Q: What does PBEsol+DMFT give for ZnCu2Al2S6 (P1)?
A: The electronic heat capacity coefficient γ is 16.47 mJ/(mol K²).

Q: What does DFT (r2SCAN) give for GaPdCaGe2 (I4mm)?
A: The energy above hull is 68 meV/atom, the cohesive energy is 3.89 eV/atom, the states at Fermi level is 0.27 per eV per atom, the unenhanced Sommerfeld coefficient is 3.20 mJ/(mol K²) and the density is 6.08 g/cm³.

Task: estimate the DFT (r2SCAN) result for Co4CaB4 (P42/n).
Answer: energy above hull 0.0 meV/atom, cohesive energy 5.43 eV/atom, states at Fermi level 0.31 per eV per atom, unenhanced Sommerfeld coefficient 6.48 mJ/(mol K²) and density 5.88 g/cm³

Q: What does DFT (r2SCAN) give for Zn5Cu5Zr2 (Pmmm)?
A: The energy above hull is 4 meV/atom, the cohesive energy is 3.41 eV/atom, the states at Fermi level is 0.33 per eV per atom, the unenhanced Sommerfeld coefficient is 9.2 mJ/(mol K²) and the density is 7.98 g/cm³.

Q: What does r²SCAN+rVV10 give for AgCeI6 (P-1)?
A: The energy above hull is 79 meV/atom, the cohesive energy is 2.85 eV/atom, the states at Fermi level is 0.24 per eV per atom, the unenhanced Sommerfeld coefficient is 4.56 mJ/(mol K²), the density is 5.18 g/cm³ and the formation energy with spin-orbit coupling is -0.822 eV/atom.

Q: What does PBEsol+DMFT give for In3Fe2 (P-3m1)?
A: The electronic heat capacity coefficient γ is 127.35 mJ/(mol K²).

Task: estimate the r²SCAN+U result for Ni3B7O13I (F-43c).
Answer: isochoric heat capacity (50 K) 43 J/(mol K), isochoric heat capacity (100 K) 106 J/(mol K), isochoric heat capacity (200 K) 228 J/(mol K), isochoric heat capacity (298 K) 324 J/(mol K), isochoric heat capacity (600 K) 487 J/(mol K) and isochoric heat capacity (1000 K) 552 J/(mol K)

Task: estimate the r²SCAN+rVV10 result for K2PtCl6-type TcCs2Cl6.
Answer: vibrational entropy (50 K) 62.1 J/(mol K), vibrational entropy (100 K) 146.7 J/(mol K), vibrational entropy (200 K) 270.0 J/(mol K), vibrational entropy (298 K) 351.9 J/(mol K), vibrational entropy (600 K) 504.0 J/(mol K) and vibrational entropy (1000 K) 617.4 J/(mol K)